{"compound": "ThPuTe₆", "space_group": "#38", "method": "r2SCAN+rVV10", "absolute value of the spin moment μS at the Pu site (SOC included) [μ_B]": 4.83}
{"compound": "Ni₅(PO₄)₄", "space_group": "#2", "method": "DFT-HSE06", "computed lowest direct bandgap [eV]": 1.28}
{"compound": "Rh3IrZn2", "space_group": "P4/mmm", "method": "DFT-r2SCAN", "volume-normalised absorption cross-section of a small spherical particle in water over 400–700 nm [μm²/μm³]": 11, "volume-normalised absorption cross-section of a small spherical particle in water over 700–1350 nm [μm²/μm³]": 2.8}
{"compound": "C4H8N3O3P", "space_group": "P21", "method": "r2SCAN+rVV10 shifted to the HSE06 gap", "threshold energy for direct absorption of 1 per micrometer [eV]": 3.49, "computed blueshift of the absorption onset from the bandgap [eV]": 0.00, "threshold energy for direct absorption of 10 per micrometer [eV]": 4.21, "589 nm absorption coefficient due to k-conserving transitions [per μm]": 0.00, "theoretical maximum power conversion efficiency of a 0.5 μm thick solar cell from direct absorption [%]": 1.3}
{"compound": "FeRh₄Zn₂Sn", "space_group": "#123", "method": "DFT-r2SCAN", "avg. Bader vol. (Fe) [Å^3]": 10.4, "avg. Bader vol. (Rh) [Å^3]": 16.6, "avg. Bader vol. (Zn) [Å^3]": 10.7, "avg. Bader vol. (Sn) [Å^3]": 14.2}
{"compound": "SnCGeSi₅", "space_group": "#25", "method": "mBEEF", "volume per atom [Å³/atom]": 18.9}
{"compound": "ZB GaAs", "system": "Te_As-Te_As", "method": "DFT-HSE06", "pair binding energy (EF at the VBM, positive means attraction) [eV]": -0.29, "pair binding energy (EF at midgap, positive means attraction) [eV]": -0.29, "pair binding energy (EF at the CBM, positive means attraction) [eV]": -0.29, "pair binding energy (neutral defects, positive means attraction) [eV]": -0.29}
{"compound": "In₀.₅₆₂₅Ga₀.₄₃₇₅P/Si₀.₀₉₃₇₅Ge₀.₉₀₆₂₅ heterojunction, coherently strained to (110)-oriented Ge", "method": "HSE06+SOC", "band offset VBM(In₀.₅₆₂₅Ga₀.₄₃₇₅P) − VBM(Si₀.₀₉₃₇₅Ge₀.₉₀₆₂₅) [eV]": -0.915, "computed bandgap of In₀.₅₆₂₅Ga₀.₄₃₇₅P [eV]": 1.851, "computed bandgap of Si₀.₀₉₃₇₅Ge₀.₉₀₆₂₅ [eV]": 0.749}
{"compound": "GdSbO₄", "space_group": "#13", "method": "DFT-PBEsol", "average nearest-neighbor distance at the 6-coordinate Sb site [Å]": 2.025}
{"compound": "MgHf2Pt3", "space_group": "Imma", "method": "DFT-r2SCAN", "width of the photon-energy range with hyperbolic dispersion [eV]": 0.00, "average interband contribution to Im(ε) in the 800–2500 nm range": 39}
{"compound": "BaSr₂Pd₉", "space_group": "#166", "method": "DFT-r2SCAN", "volume-normalised absorption cross-section of a small spherical particle in water over 400–700 nm [μm²/μm³]": 18, "volume-normalised absorption cross-section of a small spherical particle in water over 700–1350 nm [μm²/μm³]": 5.9}
{"compound": "Li₃Y₂NpTe₆", "space_group": "#12", "method": "r2SCAN+rVV10", "atomization energy per atom [eV/atom]": 4.24, "volumetric mass density [g/cm^3]": 5.74, "ΔEf with SOC [eV/atom]": -1.428}
{"compound": "Ti₄CN", "space_group": "#10", "method": "DFT-r2SCAN", "enthalpy of formation [eV/atom]": -1.07}
{"compound": "ordered YGa₀.₅Al₀.₅", "space_group": "#123", "method": "optB88-vdW", "enthalpy of formation [eV/atom]": -0.55}
{"compound": "Ba2SrZn2", "space_group": "P4/mbm", "method": "DFT-r2SCAN", "net magnetization [μB/atom]": 0.00}
{"compound": "Ti₂HfZn", "space_group": "#139", "method": "DFT (LDA)", "enthalpy of formation [eV/atom]": -0.11}
{"compound": "orthorhombic scandium(III) sulfide (001) covered by cubic zinc sulfide (110)", "method": "r2SCAN+rVV10", "interface separation energy [J m-2]": 1.21, "shortest nearest-neighbor distance across the interface [Å]": 2.32, "potential step due to the interface dipole [eV]": 0.603}
{"compound": "trigonal praseodymium(III) oxide (0001) covered by hexagonal InGaO₃ (0001)", "method": "r2SCAN+rVV10", "interface separation energy [J m-2]": 1.34, "shortest nearest-neighbor distance across the interface [Å]": 1.84, "potential step due to the interface dipole [eV]": -0.71}
{"compound": "TiTaRhPt", "space_group": "#119", "method": "DFT-r2SCAN", "Bader partial charge averaged over Ti sites [e]": 1.40, "Bader partial charge averaged over Ta sites [e]": 1.24, "Bader partial charge averaged over Rh sites [e]": -1.09, "Bader partial charge averaged over Pt sites [e]": -1.55}
{"compound": "Pr₂Be₂SiO₇", "space_group": "#113", "method": "DFT-HSE06", "remark": "4f levels left out", "computed band gap Eg [eV]": 6.60}
{"compound": "ZnGaSe₂", "space_group": "#36", "system": "spin-unpolarized", "method": "r2SCAN+rVV10", "enthalpy of formation [eV/atom]": -0.72}
{"compound": "BaMgP₂O₇", "space_group": "#14", "system": "holes", "method": "r2SCAN+SOC", "remark": "The holes are so heavy that they may hop rather than move in bands, which the calculation assumes", "thermopower at 900 K for a doping level of 1e+18 cm⁻³ [uV/K]": 844, "thermopower at 900 K for a doping level of 1e+19 cm⁻³ [uV/K]": 645, "thermopower at 900 K for a doping level of 1e+20 cm⁻³ [uV/K]": 447, "thermopower at 900 K for a doping level of 1e+21 cm⁻³ [uV/K]": 249}
{"compound": "Gd₀.₅Ca₀.₅TiO₃", "space_group": "#62", "system": "random alloy", "method": "r2SCAN+U", "average magnitude of the local Gd spin moment (atomic spheres) [μ_B]": 6.84, "average magnitude of the local Ti spin moment (atomic spheres) [μ_B]": 0.35}
{"compound": "FeMoCl₆", "space_group": "#163", "method": "r2SCAN+U+rVV10", "average on-site plus induced spin moment μs per Fe [μ_B]": 5, "average on-site plus induced spin moment μs per Mo [μ_B]": 3}
{"compound": "alpha-MoB2", "space_group": "P6/mmm", "system": "-1% uniaxial strain along [1-100]", "method": "DFT-r2SCAN", "a [Å]": 2.994, "c [Å]": 3.344, "volumetric mass density [g/cm^3]": 7.483, "average nearest-neighbor distance [Å]": 1.952, "minimum first-shell distance around B [Å]": 1.727, "longest B bond length in the first coordination shell [Å]": 1.736, "experiment": "unstrained MoB2 (hexagonal, P6/mmm): a = 3, c = 3.1 Å, density = 7.8 g/cm³"}
{"compound": "MnPd2Au", "space_group": "P4/mmm", "method": "DFT-r2SCAN", "occupation n_3d per Mn atom": 5.4, "mean energy of the filled manganese 3d states measured from the Fermi level [eV]": -3.04, "occupation n_4d per Pd atom": 9.4, "mean energy of the filled palladium 4d states measured from the Fermi level [eV]": -2.48, "occupation n_5d per Au atom": 9.7, "mean energy of the filled gold 5d states measured from the Fermi level [eV]": -4.47}
{"compound": "KNa₂PbF₈", "space_group": "#10", "method": "DFT-HSE06", "largest absolute integrated magnetization in any F atomic sphere [μ_B]": 0.48}
{"compound": "a-ZrO₂-TiO₂-Al₂O₃ (molar ratio 87.6:9.3:3.1)", "method": "r2SCAN with HSE06's shift", "remark": "a learned potential made the glass", "computed Eg (Tauc) [eV]": 4.590, "refractive index at 633 nm": 2.218}
{"compound": "KNbS₂", "space_group": "#194", "system": "Br_S, in the growth regime where the defect forms most readily", "method": "r2SCAN with HSE06 band edges", "formation energy E_f of the defect with charge +1 for a Fermi level at the top of the valence band [eV]": 2.42, "formation energy E_f of the defect with charge 0 for a Fermi level at the top of the valence band [eV]": 3.27, "formation energy E_f of the defect with charge -1 for a Fermi level at the top of the valence band [eV]": 4.57}
{"compound": "a-La₂O₃-SiO₂-Al₂O₃ (molar ratio 28.7:52.9:18.4)", "method": "r2SCAN+rVV10", "remark": "a learned potential made the glass", "specific mass [g/cm^3]": 4.35}
{"compound": "Ca₃AsBr₃", "space_group": "#221", "system": "holes", "method": "HSE06+SOC", "thermopower at 600 K for a doping level of 1e+18 cm⁻³ [uV/K]": 553, "thermopower at 600 K for a doping level of 1e+19 cm⁻³ [uV/K]": 356, "thermopower at 600 K for a doping level of 1e+20 cm⁻³ [uV/K]": 176, "thermopower at 600 K for a doping level of 1e+21 cm⁻³ [uV/K]": 74}
{"compound": "Sc₂Ni₃Ir", "space_group": "#166", "system": "(101̄7)-oriented surface, spin-unpolarized", "method": "DFT-r2SCAN", "work function φ [eV]": 3.76}